Simulation summary

Crystal	Space group	Theory	Result
LaNi4Au	P-6m2	r2SCAN meta-GGA	modulus of the Ni atomic spin moment with SO coupling 0.40 μ_B; spin contribution to the total magnetic moment with SOC 1.23 μB per formula unit
AlVAsO₆	P4₂nm, tetragonal	r2SCAN+U	mean atomic volume 9.2 A^3/atom